DFT results

Sc9Al3O2 (P-3m1) was studied in r2SCAN meta-GGA, where its number of interstitial electrons per formula unit equals 0.61.
tetragonal InIr2Y5 (I4/mcm) was studied in r2SCAN meta-GGA, where its number of interstitial electrons per formula unit equals 0.04.